When PuCrCdO6 (P-31c) is calculated with r²SCAN+U, the number of 5f electrons per plutonium atom in filled states is 4.7, the mean energy of the filled plutonium 5f states measured from the valence band edge is -2.86 eV, the number of 2p electrons per oxygen atom in filled states is 4.7 and the mean energy of the filled oxygen 2p states measured from the valence band edge is -3.42 eV.
We ran r²SCAN+rVV10 on La14CSb8O7 (P4bm) and found that its number of 5d electrons per lanthanum atom in filled states is 1.6, its barycentre of the filled part of the La 5d band referenced to the Fermi energy is -3.02 eV, its number of 4f electrons per lanthanum atom in filled states is 0.2, its barycentre of the filled part of the La 4f band referenced to the Fermi energy is -2.59 eV, its number of 2p electrons per carbon atom in filled states is 3.0 and its barycentre of the filled part of the C 2p band referenced to the Fermi energy is -1.11 eV.
We ran DFT-r2SCAN on CoCrNb (Imma) and found that its number of 4d electrons per niobium atom in filled states is 4.3, its barycentre of the filled part of the Nb 4d band referenced to the Fermi energy is -2.29 eV, its number of 3d electrons per chromium atom in filled states is 5.2, its barycentre of the filled part of the Cr 3d band referenced to the Fermi energy is -2.15 eV, its number of 3d electrons per cobalt atom in filled states is 7.7 and its barycentre of the filled part of the Co 3d band referenced to the Fermi energy is -2.51 eV.
When ordered BaIn0.5Ga1.5Al2 (P-4m2) is calculated with DFT-r2SCAN, the number of 5p electrons per barium atom in filled states is 5.9, the barycentre of the filled part of the Ba 5p band referenced to the Fermi energy is -13.76 eV, the number of 5s electrons per indium atom in filled states is 1.1, the barycentre of the filled part of the In 5s band referenced to the Fermi energy is -5.92 eV, the number of 5p electrons per indium atom in filled states is 2.3 and the barycentre of the filled part of the In 5p band referenced to the Fermi energy is -3.20 eV.
We ran DFT-r2SCAN on Sr2InGaO5 (Cmc21) and found that its number of 5s electrons per indium atom in filled states is 0.6, its mean energy of the filled indium 5s states measured from the valence band edge is -4.43 eV, its number of 5p electrons per indium atom in filled states is 0.7, its mean energy of the filled indium 5p states measured from the valence band edge is -2.56 eV, its number of 4s electrons per gallium atom in filled states is 0.5 and its mean energy of the filled gallium 4s states measured from the valence band edge is -5.38 eV.
We ran r²SCAN+rVV10 on C8H16Cl2N2OPtS (P-1) and found that its number of 2p electrons per nitrogen atom in filled states is 3.5, its mean energy of the filled nitrogen 2p states measured from the valence band edge is -5.19 eV, its number of 1s electrons per hydrogen atom in filled states is 0.7, its mean energy of the filled hydrogen 1s states measured from the valence band edge is -5.46 eV, its number of 5d electrons per platinum atom in filled states is 8.5 and its mean energy of the filled platinum 5d states measured from the valence band edge is -2.38 eV.
We ran r²SCAN+rVV10 on ZnRb2GeS4 (Fddd) and found that its number of 4p electrons per germanium atom in filled states is 2.3, its number of 3p electrons per sulfur atom in filled states is 4.9 and its mean energy of the filled sulfur 3p states measured from the valence band edge is -1.56 eV.
We ran DFT-r2SCAN on CoMgLa (Cmcm) and found that its number of 5d electrons per lanthanum atom in filled states is 2.6, its barycentre of the filled part of the La 5d band referenced to the Fermi energy is -1.85 eV, its number of 4f electrons per lanthanum atom in filled states is 0.2, its barycentre of the filled part of the La 4f band referenced to the Fermi energy is -1.29 eV, its number of 3d electrons per cobalt atom in filled states is 7.8 and its barycentre of the filled part of the Co 3d band referenced to the Fermi energy is -2.18 eV.
We ran DFT-r2SCAN on Pd3EuS4 (Pm-3n) and found that its number of 5d electrons per europium atom in filled states is 1.7, its number of 4f electrons per europium atom in filled states is 6.7, its barycentre of the filled part of the Eu 4f band referenced to the Fermi energy is -0.70 eV, its number of 4d electrons per palladium atom in filled states is 8.9, its barycentre of the filled part of the Pd 4d band referenced to the Fermi energy is -3.20 eV and its number of 3p electrons per sulfur atom in filled states is 4.5.
We ran r²SCAN+rVV10 on ThTl2Te3 (C2/m) and found that its number of 5s electrons per tellurium atom in filled states is 1.7, its mean energy of the filled tellurium 5s states measured from the valence band edge is -10.51 eV, its number of 5p electrons per tellurium atom in filled states is 4.4 and its mean energy of the filled tellurium 5p states measured from the valence band edge is -1.99 eV.
We ran DFT-r2SCAN on CdPbRb2F6 (Fm-3m) and found that its number of 4d electrons per cadmium atom in filled states is 9.9, its mean energy of the filled cadmium 4d states measured from the valence band edge is -6.21 eV, its number of 2p electrons per fluorine atom in filled states is 5.7 and its mean energy of the filled fluorine 2p states measured from the valence band edge is -3.17 eV.
When IrRu3Ti4 (Pmmm) is calculated with DFT-r2SCAN, the number of 3d electrons per titanium atom in filled states is 2.8, the barycentre of the filled part of the Ti 3d band referenced to the Fermi energy is -3.13 eV, the number of 4d electrons per ruthenium atom in filled states is 7.4, the barycentre of the filled part of the Ru 4d band referenced to the Fermi energy is -3.36 eV, the number of 5d electrons per iridium atom in filled states is 8.0 and the barycentre of the filled part of the Ir 5d band referenced to the Fermi energy is -4.18 eV.
When IrMg2Ca6 (Fm-3m) is calculated with DFT-r2SCAN, the number of 5d electrons per iridium atom in filled states is 9.0 and the barycentre of the filled part of the Ir 5d band referenced to the Fermi energy is -2.28 eV.
We ran r²SCAN+rVV10 on CdZn2AsI3 (Pm) and found that its number of 4p electrons per arsenic atom in filled states is 4.6, its mean energy of the filled arsenic 4p states measured from the valence band edge is -1.70 eV, its number of 5p electrons per iodine atom in filled states is 5.6 and its mean energy of the filled iodine 5p states measured from the valence band edge is -2.47 eV.
We ran DFT-r2SCAN on Ga2NiCo2 (Cmcm) and found that its number of 4p electrons per gallium atom in filled states is 2.5 and its barycentre of the filled part of the Ga 4p band referenced to the Fermi energy is -4.56 eV.
We ran DFT-r2SCAN on IrCu2Sr3O9 (P-3m1) and found that its number of 3d electrons per copper atom in filled states is 8.9, its barycentre of the filled part of the Cu 3d band referenced to the Fermi energy is -3.67 eV, its number of 5d electrons per iridium atom in filled states is 6.0, its barycentre of the filled part of the Ir 5d band referenced to the Fermi energy is -5.29 eV, its number of 2p electrons per oxygen atom in filled states is 5.1 and its barycentre of the filled part of the O 2p band referenced to the Fermi energy is -2.79 eV.